formula; symmetry; theory; HSE06 electron DOS mass [m_0]
SnGeTe2; R3m; HSE06 with spin-orbit coupling where it matters, at 300 K; 0.40